[r2SCAN with HSE06 band edges] Ca2Zr3O8 in C2/m, Ce on the Ca site (remark: further charges may be stable): (2+/+) level relative to the valence band maximum = 2.81 eV, (2+/+) level's depth below the conduction band minimum = 2.58 eV, (+/0) level relative to the valence band maximum = 5.22 eV, (+/0) level's depth below the conduction band minimum = 0.18 eV
[hybrid DFT (HSE06)] Sr2Si2Se5 in P21/c, As on the Se site, site 4e at 0.09 0.08 0.94: (+/-) level relative to the valence band maximum = 1.04 eV, (+/-) level's depth below the conduction band minimum = 1.81 eV
[r2SCAN with HSE06 band edges] La3Ga5SnO14 in P321, N on the O site, site 6g at 0.08 0.23 0.76 (remark: By its imaginary polar vibration the perfect crystal would distort at 0 K, and these numbers are for the undistorted form): (3+/2+) level relative to the valence band maximum = 1.03 eV, (3+/2+) level's depth below the conduction band minimum = 4.15 eV, (0/-) level relative to the valence band maximum = 2.31 eV, (0/-) level's depth below the conduction band minimum = 2.86 eV
[hybrid DFT (HSE06)] ordered Hg0.5Cd0.5O in R-3m, N on the O site: (+/0) level relative to the valence band maximum = 0.59 eV, (+/0) level's depth below the conduction band minimum = 1.32 eV, (0/-) level relative to the valence band maximum = 1.61 eV, (0/-) level's depth below the conduction band minimum = 0.30 eV
[hybrid DFT (HSE06)] NaS2 in I-42d, Br on S's site, site 16e at 0.03 0.25 0.3: (+/0) level relative to the valence band maximum = 0.35 eV, (+/0) level's depth below the conduction band minimum = 2.74 eV, (0/-) level relative to the valence band maximum = 1.37 eV, (0/-) level's depth below the conduction band minimum = 1.72 eV
[r2SCAN+rVV10 with HSE06 band edges] In7AlP8 in F-43m, interstitial P: (0/-) level relative to the valence band maximum = 1.33 eV, (0/-) level's depth below the conduction band minimum = 0.37 eV
[hybrid DFT (HSE06)] Ge, interstitial H: (+/-) level relative to the valence band maximum = 0.45 eV, (+/-) level's depth below the conduction band minimum = 0.30 eV
[DFT (r2SCAN)] wurtzite AlN in P63mc, Ca on Al's site next to Mg on Al's site: (+/0) level relative to the valence band maximum = -0.09 eV, (0/-) level relative to the valence band maximum = 0.49 eV, (-/2-) level relative to the valence band maximum = 1.45 eV
[r2SCAN with HSE06 band edges] baddeleyite (ZrO2), O vacancy defect, site 4e at 0.43 0.17 0.66 (remark: further charges may be stable): (2+/+) level relative to the valence band maximum = 3.55 eV, (2+/+) level's depth below the conduction band minimum = 1.66 eV, (+/0) level relative to the valence band maximum = 4.09 eV, (+/0) level's depth below the conduction band minimum = 1.12 eV